1. LiMn3O6 (Cm), (010) surface: RPBE (remark: relaxed again to a volume 10% larger than its try's) DFT-RPBE OH adsorption energy 0.16 eV, DFT-RPBE OOH adsorption energy 3.20 eV, difference in adsorption energies ΔΔE_ads(OH − OOH) at the RPBE level -3.037 eV